Computed values

- trigonal AcCuTeO6 [#149]: r²SCAN cell volume V 125.2 Å³, number of atoms in the cell 9
- monoclinic Bi2SO5 [#9]: r2SCAN+rVV10 cell volume V (Z = 16) 1786 Å³, volume per atom 13.95 Å³
- 2H delafossite copper indium oxide: PBEsol cell volume V (Z = 2) 109.1 Å³, volume per atom 13.64 Å³
- CuAu [Imma]: r²SCAN cell volume V 582.0 Å³, number of atoms in the cell 40
- orthorhombic Cs2Pd3Se4 [#69]: r2SCAN+rVV10 cell volume V (Z = 4) 1016 Å³
- hexagonal tungsten mononitride [#186]: PET-OMat-S (machine-learned potential) cell volume V 47.79 Å³, number of atoms in the cell 4, volume per atom 11.95 Å³
- Bi2SnTe4 [R-3m]: r2SCAN+rVV10 cell volume V (hexagonal axes, Z = 3) 714.8 Å³
- Mn2Fe4CoNi5 [Pmm2]: PBEsol cell volume V (Z = 1) 126.9 Å³, volume per atom 10.57 Å³
- tetragonal Zn4ZrP2As2 [#123]: PBEsol cell volume V 172.8 Å³, number of formula units Z 1, volume per atom 19.20 Å³
- orthorhombic HfTaCrN3 [#44]: PBEsol cell volume V 122.4 Å³, number of formula units Z 2, volume per atom 10.20 Å³
- monoclinic Bi2ScAlO6 [#12]: MACE-MPA-0 (machine-learned potential) cell volume V (20 atoms) 260.9 Å³, volume per atom 13.04 Å³
- triclinic FeCo2Pd2 [#2]: PET-OMat-S (machine-learned potential) cell volume V 65.12 Å³, number of atoms in the cell 5
- rhombohedral Na2PdBr6 [#148]: rev-vdW-DF2 cell volume V (hexagonal axes, Z = 3) 743.1 Å³
- tetragonal ZrTi2Al4 [#139]: r²SCAN cell volume V (14 atoms) 240.4 Å³, volume per atom 17.17 Å³
- monoclinic Pd8Zn2Pb [#12]: PET-OMat-S (machine-learned potential) cell volume V (Z = 2) 348.1 Å³
- orthorhombic KAuAmSe3 [#63]: r2SCAN+rVV10 cell volume V (Z = 4) 641.8 Å³
- tetragonal Ca2MgNSb [#123]: PBEsol cell volume V 101.3 Å³, number of formula units Z 1
- trigonal Ga5Al3TeSe7 [#156]: HSE06+D3(BJ) cell volume V 388.7 Å³, number of atoms in the cell 16
- monoclinic CoVF8 [#15]: r2SCAN+U cell volume V (Z = 8) 1180 Å³, volume per atom 14.75 Å³
- B1 sodium bromide: r²SCAN cell volume V (Z = 4) 210.4 Å³
- tetragonal bismuth niobate [#115]: MACE-MPA-0+D3(BJ) (machine-learned potential) cell volume V (6 atoms) 73.43 Å³
- SrCaSnGeSe4 [P-1]: r²SCAN cell volume V 666.7 Å³, number of formula units Z 3, volume per atom 27.78 Å³
- tetragonal CaCuIn5 [#123]: PET-OMat-S (machine-learned potential) cell volume V (Z = 1) 172.3 Å³
- orthorhombic Na2AlI3 [#71]: r²SCAN cell volume V (12 atoms) 420.1 Å³, volume per atom 35.01 Å³